{"formula": "PbGeSi", "sg": "No. 5", "xc": "vdW-DF-C09", "volume of the conventional unit cell [Å³]": 328.5, "number of formula units Z": 4, "volume per atom [Å³]": 27.37}
{"formula": "Ni4AuCo3", "sg": "No. 8", "xc": "EAM (force field)", "volume of the conventional unit cell (16 atoms) [Å³]": 188.9, "volume per atom [Å³]": 11.80}
{"formula": "Fe2LuO4", "sg": "No. 166", "xc": "PBE+D3", "remark": "D3 may have made this false", "volume of the conventional unit cell (hexagonal axes) [Å³]": 253.5, "number of atoms in the cell": 21}
{"formula": "Al4InN5", "sg": "No. 160", "xc": "DFT (PBEsol)", "volume of the conventional unit cell (hexagonal axes) [Å³]": 342.5, "number of formula units Z": 3}
{"formula": "ZnPtPd", "sg": "No. 63", "xc": "DFT (r2SCAN)", "volume of the conventional unit cell (12 atoms) [Å³]": 172.2}
{"formula": "CuBiCs2Br6", "sg": "No. 225", "xc": "DFT (r2SCAN)", "volume of the conventional unit cell [Å³]": 1351, "number of atoms in the cell": 40}
{"formula": "MnLiH2F6", "sg": "No. 1", "xc": "r2SCAN+rVV10", "volume of the conventional unit cell [Å³]": 101.8, "number of formula units Z": 1}
{"formula": "YMgRh2Ge2", "sg": "P-3m1", "xc": "DFT (LDA)", "volume of the conventional unit cell (6 atoms) [Å³]": 100.5}
{"formula": "HfSr2S4", "sg": "No. 55", "xc": "r2SCAN+rVV10", "volume of the conventional unit cell [Å³]": 344.8, "number of formula units Z": 2}
{"formula": "Sn3C", "sg": "R-3m", "xc": "DFT (r2SCAN)", "volume of the conventional unit cell (hexagonal axes) [Å³]": 564.7, "number of formula units Z": 6}
{"formula": "2H-GaP", "xc": "DFT (PBE)", "volume of the conventional unit cell (Z = 2) [Å³]": 83.45}
{"formula": "Ni2Ag4Ti2B", "sg": "No. 139", "xc": "DFT (r2SCAN)", "volume of the conventional unit cell (Z = 2) [Å³]": 267.0}
{"formula": "ordered Sn0.5Ge0.5O2", "sg": "No. 14", "xc": "r2SCANh", "volume of the conventional unit cell (12 atoms) [Å³]": 126.1}
{"formula": "rhombohedral perovskite NbKO3", "xc": "DFT (PBE)", "volume of the conventional unit cell (hexagonal axes) [Å³]": 201.4, "number of atoms in the cell": 15}
{"formula": "Hf6WSi", "sg": "Pm-3", "xc": "r2SCAN+rVV10", "volume of the conventional unit cell [Å³]": 157.0, "number of atoms in the cell": 8}
{"formula": "Ta2WVGe2Si6", "sg": "No. 107", "xc": "MACE-MPA-0 (machine-learned potential)", "volume of the conventional unit cell (24 atoms) [Å³]": 344.0, "volume per atom [Å³]": 14.33}